DFT-PBEsol predicts that NbIr (space group Pmma) (on the lattice of WIr) has a density of states within about 0.2 eV of the Fermi level of 0.899 states/eV per atom, a Drude plasma energy (mean over directions) of 6.861 eV and a resistivity times mean free path, ρλ (mean over directions) of 6.475 10⁻¹⁶ Ω m².

In experiments on Au (Fm-3m), the plasma energy is 9 eV (Drude, interband term separate). DFT (LDA) predicts that fcc Au has a density of states within about 0.2 eV of the Fermi level of 0.285 states/eV per atom, a mean Fermi velocity of 13.33 10⁵ m/s, a Drude plasma energy (mean over directions) of 8.908 eV and a resistivity times mean free path, ρλ (mean over directions) of 8.377 10⁻¹⁶ Ω m².

LAK gives hexagonal ThZn2 (space group P6/mmm) (+2.4% shear strain between [1-100] and [11-20]) a density of states within about 0.2 eV of the Fermi level of 1.017 states/eV per atom.

DFT (r2SCAN) predicts that AuIn2 (space group Fm-3m) (+1.6% biaxial strain in the (001) plane) has a density of states within about 0.2 eV of the Fermi level of 0.335 states/eV per atom, a mean Fermi velocity of 11.95 10⁵ m/s, an energy relative to the unstrained cell of 1.941 meV/atom and a mean in-plane stress, positive in tension of 1.196 GPa.

DFT-PBEsol predicts that breithauptite (NiSb) (space group P63/mmc) has a density of states within about 0.2 eV of the Fermi level of 0.509 states/eV per atom, a mean Fermi velocity of 6.133 10⁵ m/s, a shear modulus (Hill average) of 56.18 GPa, a Young's modulus (Hill average) of 147.2 GPa, an elastic constant C11 of 195.5 GPa and an elastic constant C12 of 105.0 GPa.

rev-vdW-DF2 gives monoclinic FePTe3 (space group C2/m) a density of states within about 0.2 eV of the Fermi level of 0.493 states/eV per atom.

PW91 gives hcp Y (space group P63/mmc) (at 4 GPa) a density of states within about 0.2 eV of the Fermi level of 1.853 states/eV per atom and a mean Fermi velocity of 2.642 10⁵ m/s.

DFT-PBE gives delta′-LiAl3 (space group Pm-3m) a density of states within about 0.2 eV of the Fermi level of 0.323 states/eV per atom and a mean Fermi velocity of 11.55 10⁵ m/s.

rSCAN gives fluorite-type PtAl2 a density of states within about 0.2 eV of the Fermi level of 0.374 states/eV per atom and a mean Fermi velocity of 10.53 10⁵ m/s.

DFT-PBE gives D022 NbPd3 a density of states within about 0.2 eV of the Fermi level of 0.493 states/eV per atom and a mean Fermi velocity of 4.416 10⁵ m/s.

DFT (r2SCAN) gives C15 CaNi2 (space group Fd-3m) a density of states within about 0.2 eV of the Fermi level of 0.884 states/eV per atom.

PBE+SOC predicts that B2 VRu (space group Pm-3m) has a density of states within about 0.2 eV of the Fermi level of 1.643 states/eV per atom and a mean Fermi velocity of 2.907 10⁵ m/s.

DFT-PBEsol predicts that trigonal TiGe (space group P-3m1) has a density of states within about 0.2 eV of the Fermi level of 1.170 states/eV per atom, a mean Fermi velocity of 3.261 10⁵ m/s, a Drude plasma energy (mean over directions) of 5.166 eV, a Drude plasma energy (in the basal plane) of 5.866 eV, a Drude plasma energy (along c) of 3.354 eV and a resistivity times mean free path, ρλ (mean over directions) of 7.708 10⁻¹⁶ Ω m².

WC predicts that hexagonal TiRhAl2 (space group P-6m2) has a density of states within about 0.2 eV of the Fermi level of 0.813 states/eV per atom and a mean Fermi velocity of 3.347 10⁵ m/s.

AM05 predicts that B2 ZnY has a density of states within about 0.2 eV of the Fermi level of 1.156 states/eV per atom, a mean Fermi velocity of 2.895 10⁵ m/s, a Drude plasma energy (mean over directions) of 4.173 eV and a resistivity times mean free path, ρλ (mean over directions) of 10.03 10⁻¹⁶ Ω m².

DFT (r2SCAN) gives tetragonal TaRuRhAl (space group P4mm) a density of states within about 0.2 eV of the Fermi level of 0.553 states/eV per atom and a mean Fermi velocity of 4.567 10⁵ m/s.